DFT results

## PbH$_4$ in I$\bar{4}$3m
GLLB-SC results
remark: doubtful
hole mass (harmonic mean over directions): 1.104 m_e

## Mg2NiO4 in Cmmm, on the lattice of Mg2PdO4
DFT (LDA) results
hole mass (harmonic mean over directions): 3.222 m_e

## LuAlWO6 in P312
LAK results
hole mass (harmonic mean over directions): 1.722 m_e

## Bi$_2$Au$_2$RbCs$_3$ in Pm
r2SCAN+SOC results
remark: doubtful
hole mass (harmonic mean over directions): 1.700 m_e

## Bi$_2$PdSrO$_6$ in R3
DFT-PBEsol results
remark: doubtful: two programs disagree under PBEsol
hole mass (harmonic mean over directions): 3.539 m_e

## GdOH in R$\bar{3}$m
PBEsol+SOC results
hole mass (harmonic mean over directions): 0.794 m_e
largest spin moment on one atom: 6.734 μB
largest orbital moment on one atom, in size: 0.018 μB

## HgZn$_2$S$_2$Te in I$\bar{4}$m2, pressurized to 1.5 GPa
GLLB-SC results
hole mass (harmonic mean over directions): 0.217 m_e

## GaZn$_2$AgS$_4$ in Aem2
DFT-r2SCAN results
remark: doubtful
hole mass (harmonic mean over directions): 0.922 m_e